DFT results

formula, symmetry, theory, remark, result
Sr2TbCu2GaO7, Ima2, HSE06, 4f levels left out, computed smallest direct gap 3.46 eV
RbTl2MoBr6, P2_1/c, r²SCAN+U+rVV10, -, absolute local spin moment on Mo including SOC 2.31 Bohr magnetons; total spin magnetic moment with spin-orbit coupling 3.00 μB per formula unit
Ba2Pt4CuAs3, P-4m2, r2SCAN, -, mean Bader basin volume V_Bader of Ba 23.3 Å³; mean Bader basin volume V_Bader of Pt 22.5 Å³; mean Bader basin volume V_Bader of Cu 13.6 Å³; mean Bader basin volume V_Bader of As 18.4 Å³
Ag2CdSiSe4, I-42m, r²SCAN+rVV10 and r²SCAN, -, maximum thickness-shear-mode (TSM) coupling coefficient k² 3.8 %; maximum effective transverse piezoelectric stress constant of a clamped thin film 0.30 C/m2; energy-harvesting figure of merit FOM_max 1.0 GPa